First-principles data

* ErNi₂Al₃ (P6/mmm, No. 191): r2SCAN nearest neighbours (Ni–Al) 2.47 Å, nearest neighbours (Er–Ni) 2.79 Å
* meyerhofferite (CaB₃O₃(OH)₅·H₂O): r²SCAN+rVV10 nearest neighbours (H–O) 0.97 Å, nearest neighbours (B–O) 1.36 Å, nearest neighbours (Ca–O) 2.37 Å
* Ru₄Rh₄Pt (I4/mmm, No. 139): r2SCAN nearest neighbours (Ru–Ru) 2.56 Å, nearest neighbours (Rh–Rh) 2.64 Å, nearest neighbours (Rh–Pt) 2.72 Å
* Tm₃Mn₃Ga₂Si (P6̄2m, No. 189): r2SCAN nearest neighbours (Mn–Si) 2.60 Å, nearest neighbours (Mn–Ga) 2.76 Å, nearest neighbours (Tm–Si) 2.91 Å
* silver(I) perrhenate (Pmn2₁, No. 31): r2SCAN nearest neighbours (Re–O) 1.73 Å, nearest neighbours (Ag–O) 2.31 Å
* NiFeN (P4/mmm, No. 123): r2SCAN nearest neighbours (Ni–N) 1.86 Å, nearest neighbours (Fe–N) 1.98 Å
* V₂WAl (P4/mmm, No. 123): r2SCAN nearest neighbours (V–Al) 2.66 Å, nearest neighbours (V–W) 2.66 Å
* PdSi3P4 (I-42m): r2SCAN nearest neighbours (Si–P) 2.25 Å, nearest neighbours (Pd–P) 2.30 Å
* Ti₂AgN (Cmcm, No. 63): r2SCAN nearest neighbours (Ti–N) 2.04 Å, nearest neighbours (Ag–Ag) 2.66 Å
* Hf₂NbMo₃ (R3̄m, No. 166): r2SCAN nearest neighbours (Mo–Mo) 2.68 Å, nearest neighbours (Nb–Mo) 2.71 Å, nearest neighbours (Hf–Nb) 3.14 Å
* rutile ZnF2 (P42/mnm): r2SCAN nearest neighbours (Zn–F) 2.02 Å
* sanguite (potassium trichloridocuprate(II)): r²SCAN+rVV10 nearest neighbours (Cu–Cl) 2.23 Å, nearest neighbours (K–Cl) 3.13 Å